Within r2SCAN+rVV10, NaTl2YCl6 (R-3) is found to have a volume of the conventional unit cell (hexagonal axes) of 844.2 Å³, a number of atoms in the cell of 30 and a volume per atom of 28.14 Å³.
EuAg intermetallic (Pnma) was studied in DFT (r2SCAN), where its unit cell volume equals 230.9 Å³, its number of formula units Z equals 4 and its volume per atom equals 28.86 Å³.
Within r2SCAN+U, Ni<sub>2</sub>Fe<sub>3</sub>V(PO<sub>4</sub>)<sub>6</sub> (R3) is found to have a volume of the conventional unit cell (hexagonal axes) of 1279 Å³ and a number of formula units Z of 3.
Within DFT (r2SCAN), Na<sub>3</sub>MgSbO<sub>5</sub> (C2/m) is found to have a volume of the unit cell (40 atoms) of 453.2 Å³.
Within PET-OMAD-S (machine-learned potential), Al2GaInN4 (R-3m) is found to have a volume of the conventional unit cell (hexagonal axes) of 230.6 Å³ and a number of atoms in the cell of 24.
Within DFT (LDA), Hf3TiO8 (P-43m) is found to have a unit cell volume (12 atoms) of 123.8 Å³.
Within DFT (LDA), Ir<sub>4</sub>Ga<sub>3</sub>Al intermetallic (P4/mmm) is found to have a unit-cell volume of 107.8 Å³, a number of formula units Z of 1 and a volume per atom of 13.48 Å³.
K2PdZnCdCl8 (Cm) was studied in DFT (PBEsol), where its cell volume V (Z = 2) equals 653.7 Å³.
Within r2SCAN+rVV10, Mg<sub>2</sub>HgZn<sub>2</sub>Se<sub>5</sub> (magnesium mercury zinc selenide) (C2) is found to have a volume of the conventional unit cell of 500.8 Å³ and a number of atoms in the cell of 20.
Within DFT (r2SCAN), CaNi<sub>2</sub>P<sub>4</sub> (calcium nickel phosphide) (I4/mmm) is found to have a unit-cell volume of 228.8 Å³, a number of formula units Z of 2 and a volume per atom of 16.34 Å³.
strontium tellurate (SrTeO<sub>4</sub>) (I4<sub>1</sub>/a) was studied in DFT (r2SCAN), where its cell volume V equals 356.9 Å³ and its number of atoms in the cell equals 24.
carbon dioxide (CO<sub>2</sub>) (C2) was studied in PET-OMAD-S (machine-learned potential), where its unit-cell volume equals 220.9 Å³ and its number of atoms in the cell equals 24.
Within SCAN, Li<sub>2</sub>In<sub>2</sub>SiS<sub>6</sub> (Cc) is found to have a unit cell volume (Z = 4) of 976.4 Å³.
Within LAK, Li<sub>4</sub>Sr<sub>3</sub>P<sub>4</sub> (lithium strontium phosphide) (Immm) is found to have a cell volume V of 443.7 Å³ and a number of formula units Z of 2.
Within BEEF-vdW, ordered ZrS<sub>1.5</sub>Te<sub>0.5</sub> (Pm) is found to have a volume of the conventional unit cell (6 atoms) of 162.8 Å³.
lutetium(III) iodide (LuI<sub>3</sub>) (R-3) was studied in HSE06+D3, where its conventional cell volume (hexagonal axes, Z = 6) equals 923.0 Å³.